{"compound": "CaRh2Sb2", "space_group": "P4/nmm, tetragonal", "method": "DFT (r2SCAN)", "remark": "the magnetic order is undecided", "magnetic moment per formula unit [μB]": 0.00}
{"compound": "Mg2V2IBr7", "space_group": "Cm, monoclinic", "method": "DFT (LDA)", "remark": "not the ground state", "magnetic moment per formula unit [μB]": 6.0}
{"compound": "NiAs-type CoSb", "space_group": "P63/mmc", "method": "r2SCAN+rVV10", "magnetic moment per formula unit [μB]": 0.00}
{"compound": "Sr2CeCrO6", "space_group": "P21/c, monoclinic", "method": "r2SCAN+U", "magnetic moment per formula unit [μB]": 2.0}